First-principles data

crystal	space group	system	functional	r2SCAN+U BTE mode-averaged phonon linewidth normalized by frequency at 300 K with mass substitution on one element [%]	relative coherence contribution to the lattice thermal conductivity at 300 K (BTE, r2SCAN+U, mass of one element modified) [%]	ratio of four-phonon to total scattering for heat-transporting modes at T = 300 K in an r2SCAN+U BTE calculation with the mass of one atomic species altered [%]	κ-weighted median phonon MFP at 300 K with mass substitution on one element (Boltzmann transport, r2SCAN with Hubbard U) [nm]
BaMn2O(AsO4)2	C2	temperature: 300, mass of: As, mass: 31.0	Boltzmann equation in r2SCAN+U, with As's mass set to 31	1.98	7.53	7.4	22.7